DFT (r2SCAN) gives MnN2Pu2Te2 (C2/m) a computed band gap in the semiconducting spin channel of 1.13 eV.
r2SCAN+rVV10 with HSE06 band edges predicts that O on As's site in Al2SbAs (P-4m2) (in the growth that favours it most) (remark: further charges may be stable) has a defect formation energy at the valence band maximum (q = +1) of 2.46 eV, a defect formation energy at the valence band maximum (q = 0) of 3.24 eV and a defect formation energy at the valence band maximum (q = -1) of 3.84 eV.
HSE12 gives a (10-11)-oriented Ag2CaLi2P2 surface (R-3m) (3.6 Å film) (remark: doubtful: this k-mesh is coarse for a metal) a conduction band minimum below the vacuum level of 2.5 eV.
r2SCAN+rVV10 gives Ba2F2Te (I4/mmm) an ab-plane effective electron mass of 0.84 m_0 and an electron m* (∥ c) of 0.61 m_0.